formula, symmetry, method, result
BaCaO₄Ru, I4mm, PBE, volume of the unit cell 197.1 Å³; number of atoms in the cell 14
Au₂BiIn, P4/mmm, PET-MAD-S 1.6 (machine-learned potential), unit cell volume 97.58 Å³; number of formula units Z 1
W2ReB2C2, P63mc, r²SCAN, cell volume V 137.9 Å³; number of formula units Z 2; volume per atom 9.850 Å³
Al₁₂ScTi₃, P4mm, r²SCAN, unit cell volume (16 atoms) 255.5 Å³; volume per atom 15.97 Å³
HoBi2O4Cl, P4/mmm, r²SCAN, unit-cell volume (8 atoms) 133.7 Å³
CuNi₂Pt₃, P4/mmm, PET-OMat-S (machine-learned potential), unit cell volume 80.94 Å³; number of atoms in the cell 6
CIN, P4/nmm, r2SCAN+rVV10, unit-cell volume (6 atoms) 158.4 Å³
C₃N₅Nb₈, Pmmm, PBE, conventional cell volume 176.1 Å³; number of formula units Z 1
GeHfO₈Si₂, P-1, PBEsol, cell volume V 111.4 Å³; number of atoms in the cell 12; volume per atom 9.283 Å³
C₁₃H₆Cl₂N₃O₂, P2₁/c, r2SCAN+rVV10, volume of the unit cell 1212 Å³; number of atoms in the cell 104; volume per atom 11.65 Å³
GaB3Sb4, P-43m, MS2, volume of the unit cell (8 atoms) 161.8 Å³
CdCl₆Cs₂Sn, Fm-3m, HSE06, volume of the conventional unit cell (Z = 4) 1290 Å³
Co₈Cu₃MgO₁₆, C222, r2SCAN+U, volume of the conventional unit cell (56 atoms) 520.2 Å³
IrZr, Cmcm, r²SCAN, cell volume (16 atoms) 292.6 Å³
Ge₂TaV₂W, P4mm, SCAN, unit cell volume 87.41 Å³; number of formula units Z 1
Au₄ScY₃, P4/mmm, r²SCAN, unit cell volume (Z = 1) 176.7 Å³